First-principles data

Crystal; Symmetry; System; Functional; Result
NaVF6; C2/m; -; r2SCAN; "magnitude of the V quadrupole coupling constant 0.086 MHz; position of the highest-frequency peak in the vanadium NQR spectrum 0.018 MHz"
Mg8Sb; I4/mmm; -; r2SCAN; "elastic tensor component C11 63.5 GPa; elastic tensor component C12 29.0 GPa; elastic tensor component C13 33.9 GPa; elastic tensor component C33 56.1 GPa; elastic tensor component C44 25.2 GPa; elastic tensor component C66 7.4 GPa"
Sr2SnIrO6; P2_1/c; -; r2SCAN shifted to the HSE06 gap; "static index of refraction (electronic only) 2.54; high-frequency relative permittivity 6.47; refractive index at 589 nm 1.87; double refraction at long wavelengths 0.262; birefringence at 589 nm 2.324; E_onset (direct absorption, α = 1/μm) 1.66 eV"
Mg7Pd2In2; Immm; -; r2SCAN; "first-neighbor distance r(Mg–Pd) 2.71 Å; dNN(Mg–Mg) 2.83 Å; first-neighbor distance r(Pd–In) 2.87 Å"
TiBe3; R-3m; -; r2SCAN+rVV10; magnetic moment per atom 0.23 μB per atom
ScMg4Zn5; P4/mmm; -; r2SCAN; "absorptive part of the interband relative permittivity at 0.5 eV 127; absorptive part of the interband relative permittivity at 0.75 eV 97; absorptive part of the interband relative permittivity at 1 eV 59; absorptive part of the interband relative permittivity at 1.25 eV 46; absorptive part of the interband relative permittivity at 1.5 eV 28; absorptive part of the interband relative permittivity at 2 eV 18"
Sr2ScAgF8; I4/mmm; -; MS0; formation energy per atom -3.47 eV/atom
Al2Si4O10(O2); P-1; -; r2SCAN and r2SCAN+rVV10; highest longitudinal-optic (LO) polar mode frequency 1221 cm^-1
SrMnF6; R-3m; -; r2SCAN; min. optical phonon freq. at Γ (imag. as negative) -44.13 cm^-1
C12H12CaN2O8; P21/c; -; r2SCAN+rVV10; "average partial charge on calcium by Bader partitioning 1.68 e; average partial charge on carbon by Bader partitioning 0.44 e; average partial charge on oxygen by Bader partitioning -1.14 e; average partial charge on nitrogen by Bader partitioning -0.73 e; average partial charge on hydrogen by Bader partitioning 0.30 e"
Mn3W(PO4)6; R3; -; r2SCAN+U; "slope of Eg versus pressure 87.3 meV/GPa; calculated volumetric deformation potential of the energy gap -6.36 eV; calculated derivative of the smallest direct gap with respect to ln V -6.45 eV; logarithmic volume derivative of the magnetic moment 0.19; bulk modulus of elasticity 72.8 GPa"
Rh2FeAl; Fm-3m; -; r2SCAN; "μ_0M_s 0.99 T; spin polarization of the density of states at the Fermi level -77 %"
Na5NiO2(CO3); Pmm2; -; r2SCAN with spin–orbit coupling; "magnetic anisotropy constant K 0.22 MJ/m³; magnetocrystalline anisotropy (MCA) 0.24 meV per magnetic atom"
Cu6ScO8; Fm-3m; -; r2SCAN; "rigidity modulus 42.7 GPa; Young's modulus 117 GPa; lateral contraction ratio ν 0.37; density 4.90 g/cm³; bulk modulus of elasticity 152 GPa; universal anisotropy index A^U 0.04"
SnIrTe4; C2/m; -; r2SCAN+rVV10; (ρλ)_max (worst transport axis) 37.7 ×10⁻¹⁶ Ω m²
Na2In2SnSe6; C2/m; -; HSE06; "calculated direct gap Eg^dir 1.70 eV; calculated E_gap with SO coupling 1.53 eV; calculated direct band gap with SOC 1.69 eV"
Sr2SH2; P-3m1; -; PBEsol; "min. optical phonon freq. at Γ (imag. as negative) 101.2 cm^-1; onset of the high-absorption region (α ≥ 10/μm) 3.099 eV; spectral reflectance at 589 nm 15.50 %; refractive index at 589 nm 2.299; imaginary part of the refractive index at 589 nm 0.000; refractive index at 193 nm 2.109"
HgZn2S3 (110); P2_1; 3.8 Å thick; PBEsol; surface formation energy 0.29 J m⁻²
BaSeS2; P-42_1m; -; r2SCAN+rVV10 and r2SCAN; "max. thickness-shear k² 1.2 %; maximum e31,f of a clamped film 0.30 C/m2; (e31,f²/ε)_max 0.85 GPa"
C20H18F4N2NiO6; P-1; -; r2SCAN+rVV10 shifted to the HSE06 gap; "refractive index for 589 nm light polarised at an angle of 43° to the a-axis 1.53; refractive index (589 nm, 44° from c) 1.73; real part of the refractive index at 589 nm with the electric field 43° off the b axis 1.78"
GaTiV3Se8; R3m; -; r2SCAN; "occupied V 3d band centre relative to the VBM -1.84 eV; Se 4p electron count per atom (filled states) 4.5; occupied Se 4p band centre relative to the VBM -2.95 eV"
Ga2GeTe4; I-4; -; r2SCAN+rVV10; "first-neighbor distance r(Ga–Te) 2.63 Å; first-neighbor distance r(Ge–Te) 2.91 Å"
InGa3N4(010) [Cm] [wurtzite (11-20)] on top of Na3AgO2(001) [Ibam]; -; -; r2SCAN+rVV10; "W_sep 1.51 J m⁻²; shortest nearest-neighbor distance across the interface 1.93 Å; interface dipole barrier 3.36 eV"
SrCuAs2O7; P2_1/c; -; r2SCAN and HSE06; highest longitudinal-optic (LO) polar mode frequency 932 cm^-1